[DFT-r2SCAN] Ga2In2Au (space group P4/mbm): D(EF) = 0.38 per eV per atom
[DFT-r2SCAN] Rh4Cr3Ge (space group I4/mmm): D(EF) = 0.72 per eV per atom